Compound	Space group	Theory	Remark	Result
SnAu2O4	P2/m	r2SCAN+rVV10	-	total magnetic moment per formula unit 0.00 μB
Re3Fe2Co3	Pm	SOGGA	-	net moment 0.00 μB/formula unit
Cd4ZnTe5	R3m	r2SCAN+rVV10	-	net moment 0.00 μB/formula unit
CF4	C2/c	r2SCAN+rVV10	-	net moment m per formula unit 0.00 μB
BiTlP2S6	P2_1	PBE	-	magnetic moment per formula unit 0.00 μB
AlFeMn2Nb2	Cmcm	r²SCAN	other calculations of this phase find no net moment	total magnetic moment per formula unit 4.16 μB
C20H32Cl2CuN4O12	P-1	r2SCAN+rVV10	-	net moment per formula unit 1.00 μB
MnMgO2	P3m1	LDA	another spin order may be lower	magnetic moment 4.94 μB/formula unit
CHNCl4	P-1	r2SCAN+D4	-	net magnetic moment 0.00 μB per formula unit
Bi4Au3La3	I-43d	HSEsol	-	net moment per formula unit 0.00 μB
Mo4KO12	Cmm2	r2SCAN+rVV10	-	magnetic moment 0.00 μB per formula unit
WHf3N6	Ibca	r²SCAN	-	net magnetic moment 0.00 μB per formula unit